Computed values

With r²SCAN, we obtain for V3WRu2 intermetallic (space group Cmmm) an energy above the hull (EAH) of 22 meV atom⁻¹, an atomisation energy per atom of 6.04 eV atom⁻¹, an electronic DOS g(E_F) of 0.84 per eV per atom, an unrenormalised electronic heat capacity coefficient of 11.82 mJ/(mol K²), a density of 10.89 g/cm³ and a ΔH_f (incl. SOC) of -0.273 eV atom⁻¹.
With r²SCAN, we obtain for Ru2HfIn (space group P4/mmm) an energy above the hull (EAH) of 37 meV atom⁻¹, an atomisation energy per atom of 5.83 eV atom⁻¹, an electronic DOS g(E_F) of 0.57 per eV per atom, an unrenormalised electronic heat capacity coefficient of 5.40 mJ/(mol K²), a density of 12.37 g/cm³ and a ΔH_f (incl. SOC) of -0.500 eV atom⁻¹.